Ba$_{2}$CaSeO$_{6}$ in No. 225; PBEsol; volume of the conventional unit cell 542.8 Å³; number of formula units Z 4; volume per atom 13.57 Å³
PtCoCu$_{2}$ in No. 119; HSE06 (remark: doubtful); volume of the conventional unit cell (Z = 2) 105.1 Å³
Sc$_{3}$Pb$_{7}$ in No. 65; PET-OMat-S (machine-learned potential); volume of the conventional unit cell 546.2 Å³; number of formula units Z 2
CdAl$_{2}$C in No. 194; rMS-RPBEl; volume of the conventional unit cell (8 atoms) 116.8 Å³
K2AuInBr6 in Fm-3m; PBE; volume of the conventional unit cell (40 atoms) 1351 Å³
ZrTaSi$_{2}$ in No. 26; r2SCAN; volume of the conventional unit cell (8 atoms) 130.1 Å³
Li$_{2}$YScSe$_{2}$S$_{2}$ in No. 10; BLYP; volume of the conventional unit cell 174.5 Å³; number of atoms in the cell 8; volume per atom 21.81 Å³
MnCrNbO$_{6}$ in No. 149; r2SCAN; volume of the conventional unit cell (Z = 1) 89.91 Å³
HfTi$_{2}$VO$_{8}$ in No. 3; LDA; volume of the conventional unit cell (Z = 1) 137.7 Å³
Ru2MoNiAl4 in P4mm; r2SCAN; volume of the conventional unit cell (8 atoms) 107.0 Å³
Pb$_{2}$TiSnO$_{6}$ in No. 225; MS2; volume of the conventional unit cell 509.2 Å³; number of formula units Z 4
pyrochlore Y2Ge2O7 in Fd-3m; r2SCAN; volume of the conventional unit cell (Z = 8) 975.0 Å³
CuAl$_{3}$As$_{2}$Te$_{2}$ in No. 115; MACE-MPA-0 (machine-learned potential); volume of the conventional unit cell (Z = 1) 205.2 Å³
PdPtSnO$_{6}$ in No. 146; r2SCAN+rVV10; volume of the conventional unit cell (hexagonal axes, 27 atoms) 318.3 Å³
CaZn$_{3}$Te$_{4}$ in No. 115; MS-B86bl; volume of the conventional unit cell 260.2 Å³; number of atoms in the cell 8
Sm$_{2}$MoMn$_{2}$FeGe$_{4}$ in No. 115; r2SCAN; volume of the conventional unit cell 183.6 Å³; number of atoms in the cell 10; volume per atom 18.36 Å³
Ru$_{4}$FeIr$_{4}$ in No. 139; PET-OMat-S (machine-learned potential); volume of the conventional unit cell 247.9 Å³; number of formula units Z 2
tetragonal Cu2CoSrO4 in P4/mmm; CHGNet 0.3.0 (machine-learned potential); volume of the conventional unit cell (Z = 1) 108.1 Å³; volume per atom 13.51 Å³
ordered Si$_{0.5}$Ge$_{0.25}$Sn$_{0.25}$ in No. 156; r2SCAN; volume of the conventional unit cell (4 atoms) 96.84 Å³
CsTaO$_{3}$ (cesium metatantalate) in No. 160; r2SCAN; volume of the conventional unit cell (hexagonal axes, 15 atoms) 221.2 Å³
ZrNbC$_{2}$ in No. 123; PBEsol; volume of the conventional unit cell (Z = 1) 47.20 Å³
HgAu$_{2}$S$_{2}$ in No. 15; r2SCAN+rVV10; volume of the conventional unit cell (20 atoms) 508.8 Å³
ThO2 in Fm-3m; r2SCAN+U; volume of the conventional unit cell (12 atoms) 175.8 Å³; volume per atom 14.65 Å³
Mg$_{31}$GeTe$_{24}$S$_{8}$ in No. 35; HSEsol; volume of the conventional unit cell 3857 Å³; number of atoms in the cell 128; volume per atom 30.13 Å³